Computed values

| compound | symmetry | case | theory | remark | surface ionization energy [eV] |
|---|---|---|---|---|---|
| SnPbTe2(01-18) surface | R3m | Sn termination above Te, from the bulk band edges | hybrid DFT (HSE06) | - | 4.31 |
| Cs2Mn(SO4)2·6H2O | P21/c | (10-2) surface, ending in H over H and H, from the bulk band edges | hybrid DFT (HSE06) | - | 5.88 |
| CsClF6(11-20) surface | R-3 | 11.8 Å film | DFT (LDA) | - | 8.31 |
| NdP5 | P21/m | (010) surface, ending in half a plane of NdP over P, from the bulk band edges | hybrid DFT (HSE06) | 4f levels left out | 4.78 |
| sulvanite-type VCu3Se4(110) surface | - | half a layer of Cu2Se2 termination above CuVSe2, from the bulk band edges | DFT (r2SCAN) | - | 4.61 |
| CaWO4 | Cmcm | (010) surface | DFT (r2SCAN) | - | 7.79 |
| CsLi2BS3 | Pnma | (011) surface | r2SCAN+rVV10 | - | 4.79 |
| OsCa3LiO6(11-20) surface | R-3c | Ca2O2 termination above Ca, from the bulk band edges | DFT (r2SCAN) | - | 3.17 |